With r²SCAN0, we obtain for NaLaSe2 [R-3m] a computed VBM–CBM gap of 3.82 eV. Calculations on HfZrIn [P4/nmm] with DFT-PBEsol (remark: without LO-TO splitting) yield a highest Γ-point phonon frequency of 185 1/cm. With r²SCAN+rVV10, we obtain for SiSeS [Ima2, #46] (T = 600 K) a cubic anharmonicity of the forces at classical thermal amplitudes as a percentage of the harmonic term of 22, a 100 × τ_4ph⁻¹/τ_total⁻¹ for heat-carrying modes of 36 and a percentage contribution of tunneling to thermal conductivity of 6. With DFT-r2SCAN, we obtain for V6PtGa5 [Immm] a mean Bader charge on vanadium atoms of 0.73 e, a mean Bader charge on platinum atoms of -1.72 e and a mean Bader charge on gallium atoms of -0.53 e. With DFT-r2SCAN, we obtain for Mg₂RhGe₂ [P4/mbm, #127] a ρλ along the worst axis of 36.8 ×10⁻¹⁶ Ω m². With DFT-r2SCAN, we obtain for Ag₂CdGeSe₃Te [Cm, #8] (+0.8% (010) biaxial strain) (remark: without LO-TO splitting) a highest Γ-point phonon frequency of 258 1/cm. With DFT (LDA), we obtain for Pb2CdSnTe4 [P4mm] an electronic density of states near the Fermi level (within about 0.2 eV) of 0.172 states/eV per atom. With r²SCAN, for the best-conducting or the mean polarisation, we obtain for Sc₁₂MgNi₆ [Im3̄, #204] (remark: above a zero of ε1 at 0.42 eV that is too damped to count) a lowest plasmon energy ħω_p (highest-conductivity or averaged polarization) of 12.59 eV.